{"compound": "Mg2Rh3Ge", "space_group": "P-3m1", "method": "r2SCAN", "absorption cross section per unit volume of a small sphere in water from 400 to 700 nm [μm²/μm³]": 17, "absorption cross section per unit volume of a small sphere in water from 700 to 1350 nm [μm²/μm³]": 6.1}
{"compound": "Au", "space_group": "R-3m", "method": "r2SCAN", "absorption cross section per unit volume of a small sphere in water from 400 to 700 nm [μm²/μm³]": 31, "absorption cross section per unit volume of a small sphere in water from 700 to 1350 nm [μm²/μm³]": 1.1}
{"compound": "NbCo2Ru", "space_group": "P4/mmm", "method": "r2SCAN", "absorption cross section per unit volume of a small sphere in water from 400 to 700 nm [μm²/μm³]": 8.3, "absorption cross section per unit volume of a small sphere in water from 700 to 1350 nm [μm²/μm³]": 3.4}
{"compound": "MnRhGa2", "space_group": "P4/mmm", "method": "r2SCAN", "absorption cross section per unit volume of a small sphere in water from 400 to 700 nm [μm²/μm³]": 16, "absorption cross section per unit volume of a small sphere in water from 700 to 1350 nm [μm²/μm³]": 6.6}
{"compound": "Sc3InS", "space_group": "Pm-3m", "method": "r2SCAN", "absorption cross section per unit volume of a small sphere in water from 400 to 700 nm [μm²/μm³]": 17, "absorption cross section per unit volume of a small sphere in water from 700 to 1350 nm [μm²/μm³]": 3.4}
{"compound": "Mo4Rh5Zn", "space_group": "P4/mmm", "method": "r2SCAN", "absorption cross section per unit volume of a small sphere in water from 400 to 700 nm [μm²/μm³]": 7.9, "absorption cross section per unit volume of a small sphere in water from 700 to 1350 nm [μm²/μm³]": 3.1}
{"compound": "NiRh5Al4", "space_group": "P4/mmm", "method": "r2SCAN", "absorption cross section per unit volume of a small sphere in water from 400 to 700 nm [μm²/μm³]": 15, "absorption cross section per unit volume of a small sphere in water from 700 to 1350 nm [μm²/μm³]": 4.5}
{"compound": "SrPt5Au7", "space_group": "Imm2", "method": "r2SCAN", "absorption cross section per unit volume of a small sphere in water from 400 to 700 nm [μm²/μm³]": 20, "absorption cross section per unit volume of a small sphere in water from 700 to 1350 nm [μm²/μm³]": 4.9}
{"compound": "BaPdSb", "space_group": "P-6m2", "method": "r2SCAN+rVV10", "absorption cross section per unit volume of a small sphere in water from 400 to 700 nm [μm²/μm³]": 29, "absorption cross section per unit volume of a small sphere in water from 700 to 1350 nm [μm²/μm³]": 8.0}
{"compound": "Nb2Se", "space_group": "C2/m", "method": "r2SCAN", "absorption cross section per unit volume of a small sphere in water from 400 to 700 nm [μm²/μm³]": 13, "absorption cross section per unit volume of a small sphere in water from 700 to 1350 nm [μm²/μm³]": 4.7}
{"compound": "Ti5WRh4", "space_group": "P4/mmm", "method": "r2SCAN", "absorption cross section per unit volume of a small sphere in water from 400 to 700 nm [μm²/μm³]": 12, "absorption cross section per unit volume of a small sphere in water from 700 to 1350 nm [μm²/μm³]": 4.8}
{"compound": "LuCoGa5", "space_group": "P4/mmm", "method": "r2SCAN", "absorption cross section per unit volume of a small sphere in water from 400 to 700 nm [μm²/μm³]": 9.1, "absorption cross section per unit volume of a small sphere in water from 700 to 1350 nm [μm²/μm³]": 5.2}
{"compound": "Zr2O", "space_group": "P312", "method": "r2SCAN", "absorption cross section per unit volume of a small sphere in water from 400 to 700 nm [μm²/μm³]": 15, "absorption cross section per unit volume of a small sphere in water from 700 to 1350 nm [μm²/μm³]": 4.2}
{"compound": "BaLa", "space_group": "P4/nmm", "method": "r2SCAN", "absorption cross section per unit volume of a small sphere in water from 400 to 700 nm [μm²/μm³]": 29, "absorption cross section per unit volume of a small sphere in water from 700 to 1350 nm [μm²/μm³]": 6.1}
{"compound": "ordered Mn2CoGe0.5Si0.5", "space_group": "P-4m2", "method": "r2SCAN", "absorption cross section per unit volume of a small sphere in water from 400 to 700 nm [μm²/μm³]": 10, "absorption cross section per unit volume of a small sphere in water from 700 to 1350 nm [μm²/μm³]": 3.2}
{"compound": "LaRhPdAs2", "space_group": "P4/nmm", "method": "r2SCAN", "absorption cross section per unit volume of a small sphere in water from 400 to 700 nm [μm²/μm³]": 18, "absorption cross section per unit volume of a small sphere in water from 700 to 1350 nm [μm²/μm³]": 8.0}
{"compound": "TaNb6W", "space_group": "P4/mmm", "method": "r2SCAN", "absorption cross section per unit volume of a small sphere in water from 400 to 700 nm [μm²/μm³]": 13, "absorption cross section per unit volume of a small sphere in water from 700 to 1350 nm [μm²/μm³]": 5.0}
{"compound": "SrPt2Zn", "space_group": "R-3m", "method": "r2SCAN", "absorption cross section per unit volume of a small sphere in water from 400 to 700 nm [μm²/μm³]": 19, "absorption cross section per unit volume of a small sphere in water from 700 to 1350 nm [μm²/μm³]": 5.5}
{"compound": "Nb2CSb2", "space_group": "R-3m", "method": "r2SCAN+rVV10", "absorption cross section per unit volume of a small sphere in water from 400 to 700 nm [μm²/μm³]": 12, "absorption cross section per unit volume of a small sphere in water from 700 to 1350 nm [μm²/μm³]": 4.7}
{"compound": "VMnSb", "space_group": "F-43m", "method": "r2SCAN", "absorption cross section per unit volume of a small sphere in water from 400 to 700 nm [μm²/μm³]": 11, "absorption cross section per unit volume of a small sphere in water from 700 to 1350 nm [μm²/μm³]": 6.4}
{"compound": "LaYPdAg", "space_group": "F-43m", "method": "r2SCAN", "absorption cross section per unit volume of a small sphere in water from 400 to 700 nm [μm²/μm³]": 24, "absorption cross section per unit volume of a small sphere in water from 700 to 1350 nm [μm²/μm³]": 11}
{"compound": "Mg5Ag2Ga5", "space_group": "C2/m", "method": "r2SCAN", "absorption cross section per unit volume of a small sphere in water from 400 to 700 nm [μm²/μm³]": 9.4, "absorption cross section per unit volume of a small sphere in water from 700 to 1350 nm [μm²/μm³]": 3.2}
{"compound": "RuRh3", "space_group": "P4/mmm", "method": "r2SCAN", "absorption cross section per unit volume of a small sphere in water from 400 to 700 nm [μm²/μm³]": 6.0, "absorption cross section per unit volume of a small sphere in water from 700 to 1350 nm [μm²/μm³]": 1.4}
{"compound": "Nb5Mo4Pd", "space_group": "P4/mmm", "method": "r2SCAN", "absorption cross section per unit volume of a small sphere in water from 400 to 700 nm [μm²/μm³]": 11, "absorption cross section per unit volume of a small sphere in water from 700 to 1350 nm [μm²/μm³]": 3.1}